Simulation summary

Compound	Space group	Case	Functional	Remark	Result	expt.
intermetallic Nb3Mn2Ga3	Immm, #71	-	DFT (r2SCAN)	-	product of resistivity and electron mean free path along the least favourable axis 70.7 ×10⁻¹⁶ Ω m²	-
gold monofluoride	I4_1/amd, #141	-	DFT (r2SCAN)	-	ρ_calc 9.340 g/cc; a-axis length 6.523 angstrom	-
lithium copper protactinium telluride Li2Cu2PaTe4	C2/m, #12	-	r2SCAN+rVV10	-	electron effective mass along b 2.5 mₑ; effective mass of conduction electrons along a direction inclined 11° to the reciprocal lattice vector a* 10 mₑ; electron mass 11° off the c-axis 23 mₑ	-
Be2Nb3	P4/mbm	V substituting for Nb (12-fold site), 1 in 18	DFT (r2SCAN)	-	ΔE_sub 0.3 eV	-
ferroelectric lithium metaniobate	R3c, #161	sheared by +1.2% between the [0001] and [1-100] axes	DFT (PBEsol)	-	min. optical phonon freq. at Γ (imag. as negative) 146.9 cm-1; ε_∞ (isotropic average) 5.442; static refractive index n(0) averaged over directions 2.333	unstrained LiNbO3 (R3c): electronic permittivity 4.5 (single crystal, at 1060 nm, square of refractive index at 1.06 um); unstrained LiNbO3 (trigonal, R3c): refractive index 2.286 (at 633 nm)
manganese nitride Mn3N	P6_322, #182	-	PBEsol+DMFT at 600 K with a fixed double counting	-	magnetic-ion contribution to the states at the poorer edge of the DMFT gap (0 if there is no gap or a wide band sets it) 0.00 %; mean long-time local moment on manganese in dynamical mean-field theory 3.24 Bohr magnetons	-
AgBiMo4O14	I4	-	DFT (r2SCAN)	-	heat of formation -1.8 eV atom⁻¹	-
C2 N4 O4 S3	C2/c, #15	at 4.5 GPa	r2SCAN+rVV10	-	hole effective mass (harmonic mean over directions) 1.935 mₑ	-
Cr2 O14 P4 Sr1	P-1, #2	-	r2SCAN+U	-	average volume per atom 12 Å^3/atom	-
sodium manganese oxide Na14Mn2O9	P-3, #147	temp. 300 K	r2SCAN+U	-	lattice contribution to the thermal conductivity along a within one grain of size 100 nm 3.0 W/(m K); κ_L ∥ b (within one 100 nm grain) 3.0 W/(m K); lattice thermal conductivity along the c axis within a single 100 nm grain 2.9 W/(m K)	-
Ru2Ir3	P21/m	-	DFT (r2SCAN)	-	unscreened plasma frequency 7.24 eV; RMS Fermi velocity 5.44 ×10⁵ m/s; product of resistivity and mean free path 5.55 ×10⁻¹⁶ Ω m²; smallest intraband plasma frequency 6.87 eV; maximum plasma energy ħω_p 7.72 eV; resistivity scaling figure of merit ρλ for the best axis 4.41 ×10⁻¹⁶ Ω m²	-
CuAu-I ordered In0.5Ga0.5As	-	substitutional silicon on the indium site complexed with substitutional beryllium on the gallium site, atomically ordered alloy	hybrid DFT (HSE06)	shallow levels aren't counted	only stable charge state 0 e	-
potassium thallium zinc chloride KTlZnCl4	P2_1/m, #11	-	r2SCAN+rVV10 shifted to the HSE06 gap	-	refractive index at 589 nm for light polarized along b 1.81; refractive index at 589 nm normal to the bc plane 1.82; index of refraction along c at a wavelength of 589 nm 1.86	-
Pt on top of AlGaSb2(110)	-	-	r2SCAN with HSE06 band edges	this method failed a lab check: a barrier's change between two contacts on one III–V crystal; this method failed a lab check: a barrier's change between two nitrides or other such compounds on Si or Ge	n-type SBH 0.58 eV	-
Ba2AsSe3Br	Pnma	Se vacancy, site 8d at 0.21 0.0 0.42	r2SCAN+rVV10 with HSE06 band edges	further charges may be stable	number of unpaired electrons in the +2 charge state 0.00; number of unpaired electrons in the +1 charge state 1; number of unpaired electrons in the 0 charge state 0.00	-
CaAs2O6	P63/mcm	-	DFT (r2SCAN)	-	ε_s 9	-
GaN covered by amorphous Si0.6Zn0.4O0.97N0.42	-	-	r2SCAN with hybrid band edges	a learned potential made the glass; this method failed a lab check: barrier for electrons	conduction-edge offset (Si0.6Zn0.4O0.97N0.42 relative to GaN) 2.30 eV	-
CuIn0.25B0.75Se2	I-42d	random alloy	DFT (r2SCAN)	-	heat of formation -0.2 eV atom⁻¹	-
Rb4Y3UTe8	R-3m	-	r2SCAN+rVV10	-	effective density of states in the valence band at 300 K 2e+20 cm^-3; separation of the two highest valence bands in the VBM spin channel 0.00 eV; energy distance to the opposite-spin VBM 1.28 eV	-
Ge1 O36 Si1 Sr12 Ti10	P2/m, #10	(101) slab	DFT (r2SCAN)	-	surface energy σ 1.3 J/m²	-
intermetallic Ag2Ga10Sn	Fmmm, #69	-	DFT (r2SCAN)	-	number of electrons in occupied 4d states per Ag atom 9.7; centre of gravity of the occupied Ag 4d states with respect to the Fermi energy -5.42 eV; number of electrons in occupied 4s states per Ga atom 1.2; centre of gravity of the occupied Ga 4s states with respect to the Fermi energy -5.54 eV; number of electrons in occupied 4p states per Ga atom 1.9; centre of gravity of the occupied Ga 4p states with respect to the Fermi energy -4.16 eV	-
intermetallic MgInSnBi	P4mm, #99	-	SevenNet-l3i5 (machine-learned potential)	without LO-TO splitting	highest-frequency Γ mode without LO–TO splitting 170 cm-1	-
layered perovskite BaLa2In2O7	-	neutral lanthanum vacancy, La-rich chemical potentials	DFT (r2SCAN)	-	defect formation energy 11.8 eV	-
beryllium cadmium zinc selenide BeCdZn2Se4	Cm, #8	-	DFT (PBEsol)	-	hole effective mass (harmonic mean over directions) 0.279 mₑ; isotropic shear modulus μ (Hill approximation) 27.25 GPa; VRH-averaged elastic modulus E 71.46 GPa; Poisson's ratio (Voigt–Reuss–Hill average) 0.311; aggregate compressional wave velocity V_P 4.327 km s⁻¹	-
Ge3 Sb3 Ti10	P-62m, #189	-	DFT (r2SCAN)	-	number of electrons in occupied 5s states per Sb atom 1.5; centre of gravity of the occupied Sb 5s states with respect to the Fermi energy -10.70 eV; number of electrons in occupied 5p states per Sb atom 3.7; centre of gravity of the occupied Sb 5p states with respect to the Fermi energy -4.08 eV	-
Rb3LaNp2O9	P-3m1	-	r2SCAN shifted to the HSE06 gap	-	static refractive index n(0) 2.05; high-frequency dielectric constant 4.22; refractive index at 589 nm 2.12; static electronic birefringence 0.002; Δn(589 nm) 0.003; Abbe number 21	-
BaB2S4	Cccm	-	DFT (r2SCAN)	-	closest B–S contact distance 1.93 angstrom; closest Ba–S contact distance 3.24 angstrom	-
magnesium gallium sulfide	R-3m, #166	temperature: 300, carriers: electrons, doping: 19	AMSET in r2SCAN	-	n-type carrier mobility at 300 K computed with AMSET 177 cm² V⁻¹ s⁻¹; n-type Seebeck coefficient S (10¹⁹ cm⁻³, 300 K, AMSET) -137 μV K⁻¹; maximum n-type power factor at 300 K (AMSET) 4.8 μW/(cm K²)	-
Er3ONS2	C2/m	-	DFT (r2SCAN)	-	V_zz(O) -1.46 ×10²¹ V/m²; oxygen electric field gradient (EFG) asymmetry parameter 0.95; size of the O NMR quadrupolar coupling C_Q 0.906 MHz; highest NQR transition frequency for O 0.241 MHz; V_zz(N) -1.79 ×10²¹ V/m²; nitrogen electric field gradient (EFG) asymmetry parameter 0.39	-
Ni7Ge	Fm-3m	Si substituting for Ge, 1 in 4	PBEsol+DMFT	-	largest long-lived d-shell local moment in the paramagnetic state 0.279 Bohr magnetons; largest instantaneous d-shell magnetic moment 1.046 Bohr magnetons	-
potassium cobalt sulfide K6CoS4	P6_3mc, #186	(10-10) slab, terminated by K over 2 K	r2SCAN+rVV10	-	unoccupied surface-state position below the conduction band edge 0.23 eV; isotropic surface stress f (tensile positive) 0.0 N/m	-
amorphous Ta2O5	-	Fe on Ta's site	hybrid DFT (HSE06)	this method failed its lab check; a learned potential made the glass	σ of ε(0/-1) − E_VBM over sites 0.29 eV; σ of ε(-1/-2) − E_VBM over sites 0.35 eV; σ of ε(-2/-3) − E_VBM over sites 0.53 eV; σ of ε(0/-2) − E_VBM over sites 0.30 eV	-